Calculated properties

Q: What does DFT (LDA) give for SrPbSb2O4Cl2 in Amm2 (remark: doubtful)?
A: The reciprocal of the direction-averaged inverse hole effective mass is 1.276 mₑ.